Computed values

| Crystal | Symmetry | Case | Theory | Remark | Result |
|---|---|---|---|---|---|
| t-hafnium oxide | - | nickel atom occupying a hafnium lattice site (Ni_{Hf}) | r²SCAN with HSE06 band edges | further charges may be stable | zero phonon line (electron capture at charge -1) 4.25 eV; relaxation energy (electron capture at charge -1) 0.94 eV; mean phonon energy (electron capture at charge -1) 56 meV; classical barrier to nonradiative capture (electron capture at charge -1) 2.90 eV; emission peak if radiative (electron capture at charge -1) 3.30 eV; emission width at 300 K (electron capture at charge -1) 0.61 eV |
| Ca3InP3 | Pnma, orthorhombic | phosphorus interstitial (P_{i}) | r²SCAN with HSE06 band edges | further charges may be stable | zero phonon line (electron capture at charge +1) 1.03 eV; relaxation energy (electron capture at charge +1) 0.64 eV; mean phonon energy (electron capture at charge +1) 21 meV; lower bound on the Huang Rhys factor (electron capture at charge +1) 30.0; classical barrier to nonradiative capture (electron capture at charge +1) 0.06 eV |
| PdGeO4 | C2/m, monoclinic | oxygen vacancy defect (v_{O}), Wyck. 4i, x/a = 0.11, y/b = 0, z/c = 0.38 | r²SCAN+rVV10 with HSE06 band edges | further charges may be stable | zero phonon line (hole capture at charge 0) 1.92 eV; relaxation energy (hole capture at charge 0) 0.57 eV; mean phonon energy (hole capture at charge 0) 45 meV; lower bound on the Huang Rhys factor (hole capture at charge 0) 12.8; classical barrier to nonradiative capture (hole capture at charge 0) 0.79 eV; emission peak if radiative (hole capture at charge 0) 1.35 eV |
| perovskite potassium magnesium fluoride | Pm-3m, cubic | lithium atom occupying a magnesium lattice site (Li_{Mg}) | r²SCAN with HSE06 band edges | further charges may be stable | zero phonon line (electron capture at charge 0) 7.01 eV; relaxation energy (electron capture at charge 0) 1.84 eV; mean phonon energy (electron capture at charge 0) 47 meV; lower bound on the Huang Rhys factor (electron capture at charge 0) 39.5; classical barrier to nonradiative capture (electron capture at charge 0) 3.61 eV; emission peak if radiative (electron capture at charge 0) 5.16 eV |
| maricite-type AgMgVO4 | - | molybdenum atom occupying a vanadium lattice site (Mo_{V}) | r²SCAN with HSE06 band edges | further charges may be stable | zero phonon line (hole capture at charge 0) 2.96 eV; relaxation energy (hole capture at charge 0) 0.80 eV; mean phonon energy (hole capture at charge 0) 74 meV; lower bound on the Huang Rhys factor (hole capture at charge 0) 10.8; classical barrier to nonradiative capture (hole capture at charge 0) 1.46 eV; emission peak if radiative (hole capture at charge 0) 2.16 eV |
| barium copper sulfur fluoride | P4/nmm, tetragonal | sulfur-on-fluorine antisite (S_{F}) | r²SCAN with HSE06 band edges | further charges may be stable | zero phonon line (electron capture at charge 0) 2.61 eV |
| YAM | P21/c, monoclinic | yttrium interstitial (Y_{i}) | r²SCAN with HSE06 band edges | - | zero phonon line (hole capture at charge +2) 4.74 eV; relaxation energy (hole capture at charge +2) 1.09 eV; emission peak if radiative (hole capture at charge +2) 3.65 eV; emission width at 300 K (hole capture at charge +2) 0.67 eV |
| NaLaGa4S8 | Fddd, orthorhombic | nitrogen atom occupying a sulfur lattice site (N_{S}), 32h position, fractional coordinates 0.0, 0.34, 0.5 | r²SCAN with HSE06 band edges | - | zero phonon line (electron capture at charge 0) 2.19 eV; relaxation energy (electron capture at charge 0) 0.76 eV; mean phonon energy (electron capture at charge 0) 29 meV; lower bound on the Huang Rhys factor (electron capture at charge 0) 26.4; classical barrier to nonradiative capture (electron capture at charge 0) 0.68 eV; emission peak if radiative (electron capture at charge 0) 1.44 eV |